First-principles data

DFT-r2SCAN gives Au₅InGa (P4/mmm) an interband ε2 at 0.5 eV of 75, an interband ε2 at 0.75 eV of 33, an interband ε2 at 1 eV of 21, an interband ε2 at 1.25 eV of 18, an interband ε2 at 1.5 eV of 17 and an interband ε2 at 2 eV of 11.